Formula, Space group, Functional, Electron occupation of the 5d subshell per lanthanum atom, Centre of gravity of the occupied La 5d states with respect to the Fermi energy [eV], Electron occupation of the 4f subshell per lanthanum atom, Centre of gravity of the occupied La 4f states with respect to the Fermi energy [eV], Electron occupation of the 5s subshell per tin atom, Centre of gravity of the occupied Sn 5s states with respect to the Fermi energy [eV]
La4SnSbTe2, P2/m, r2SCAN+rVV10, 2.0, -2.58, 0.2, -1.89, 1.3, -6.83